crystal; space group; theory; remark; undoped Seebeck coefficient with scattering by density of states (600 K) [μV/K]; undoped Seebeck coefficient with scattering by density of states (900 K) [μV/K]
GeSe2; Ibam; r2SCAN with spin–orbit coupling; The undoped crystal's own electrons and holes change the coefficient by 10 μV/K or more up to 10¹⁸ per cm³ at 900 K, and the second set's often at heavier doping and lower temperature too. Those values hang on the gap, and on giving electrons and holes the same relaxation time. r2SCAN usually makes a gap too narrow. HSE06 gives these bands a gap of 1.71 eV; -917; -642